Calculated properties

Q: What does r²SCAN give for Ti$_6$CrMn$_3$Ir$_2$ (space group Amm2, no. 38)?
A: The avg. distance from Ir to its 8 NNs is 2.635 Å.